{"compound": "Al3Cu3SeS5", "space_group": "P31m", "method": "DFT-PBEsol", "cell volume [Å³]": 198.9, "number of atoms in the cell": 12, "volume per atom [Å³]": 16.58}
{"compound": "strontium manganite", "space_group": "R-3m", "method": "r2SCAN+U", "cell volume (hexagonal axes, 45 atoms) [Å³]": 533.7}